Computed values

Task: estimate the DFT-r2SCAN result for La7Pt3 in P63mc.
Answer: ratio of the second-greatest to the greatest of the three principal plasma energies 0.82, share of sunlight that a flat surface absorbs 35 %, transmittance of daylight through a film 10 nm thick 31 %, plasmonic quality −ε1/ε2 at 633 nm 0.61, reflectance at 633 nm 65 % and contrast of the reflectance between polarisations at 633 nm 7 points

Task: estimate the DFT-r2SCAN result for Sn4CoLa2 in No. 38.
Answer: ratio of the second-greatest to the greatest of the three principal plasma energies 0.53, share of sunlight that a flat surface absorbs 47 %, transmittance of daylight through a film 10 nm thick 25 %, plasmonic quality −ε1/ε2 at 633 nm 0.00, reflectance at 633 nm 52 % and contrast of the reflectance between polarisations at 633 nm 5 points

Task: estimate the DFT-r2SCAN result for InSc4N3 in No. 194.
Answer: ratio of the second-greatest to the greatest of the three principal plasma energies 1, share of sunlight that a flat surface absorbs 53 %, transmittance of daylight through a film 10 nm thick 50 %, plasmonic quality −ε1/ε2 at 633 nm 0.00, reflectance at 633 nm 39 % and contrast of the reflectance between polarisations at 633 nm 20 points

Q: What does DFT-r2SCAN give for AlGa4Mg2 in No. 139?
A: The ratio of the second-greatest to the greatest of the three principal plasma energies is 1, the share of sunlight that a flat surface absorbs is 32 %, the transmittance of daylight through a film 10 nm thick is 9 %, the plasmonic quality −ε1/ε2 at 300 nm is 1.79, the reflectance at 300 nm is 78 % and the contrast of the reflectance between polarisations at 300 nm is 2 points.